Simulation summary

compound, space group, method, mean phonon frequency ⟨ω⟩ for La atoms [cm⁻¹], mean phonon frequency ⟨ω⟩ for O atoms [cm⁻¹], mean phonon frequency ⟨ω⟩ for N atoms [cm⁻¹], mean phonon frequency ⟨ω⟩ for S atoms [cm⁻¹]
La₅O₂NS₄, C2/m, r2SCAN meta-GGA, 126, 340, 389, 209